First-principles data

compound & symmetry & theory & ΔE$_{ST}$/E$_{S}$ [%] \\
\hline
As3Cl7 & P-1 & derived from the Bethe-Salpeter equation (on r2SCAN's bands) and from G0W0 with the Bethe-Salpeter equation (from r2SCAN) & 57 \\